First-principles data

| Crystal | Space group | Method | Cell volume [Å³] | Number of formula units Z | Volume per atom [Å³] |
|---|---|---|---|---|---|
| SrAl2Sn2 | I4/mmm | DFT (r2SCAN) | 269.2 | 2 | 26.92 |